Calculations on Co2CuSc5 (I4/mcm) with r2SCAN + spin-orbit coupling yield an orbital moment per Cu atom (M ∥ c) of -0.004 Bohr magnetons and a m_orb(Cu) for M ∥ a of -0.004 Bohr magnetons.

Calculations on Ni12Al3Sn (P4/mmm) with r2SCAN meta-GGA yield a mean atoms-in-molecules (AIM) basin volume for Ni of 12.7 Å3, a mean atoms-in-molecules (AIM) basin volume for Al of 5.1 Å3 and a mean atoms-in-molecules (AIM) basin volume for Sn of 14.4 Å3.